Formula, Symmetry, Method, Imaginary part of the interband dielectric function at 3 eV, Imaginary part of the interband dielectric function at 5 eV
Zr2PtZn, #38, r2SCAN meta-GGA, 13, 8.9